Calculated properties

CoF4 in I41/a by r2SCAN+U → cell volume 496.4 Å³, number of formula units Z 8
cubic perovskite PbHfO3 by PW91 → cell volume V (Z = 1) 71.76 Å³, volume per atom 14.35 Å³
orthorhombic CdHgSe2 in Pmn2_1 by PET-OMat-S (machine-learned potential) → volume of the conventional unit cell (8 atoms) 243.0 Å³
tetragonal Zr3BC3 in P4/mmm by BLYP → cell volume V 90.19 Å³, number of atoms in the cell 7, volume per atom 12.88 Å³
cubic PdAs3 in Im-3 by GGA-PBEsol → cell volume V (32 atoms) 642.9 Å³
tetragonal Fe7Ge in I4/mmm by GGA-PBEsol → volume of the conventional unit cell 181.0 Å³, number of formula units Z 2
quartz-type GeO2 by HSE06 hybrid DFT → unit cell volume (9 atoms) 126.7 Å³
monoclinic SnPt3S8 in C2/m by r2SCAN+D3(BJ) → unit cell volume 478.2 Å³, number of atoms in the cell 24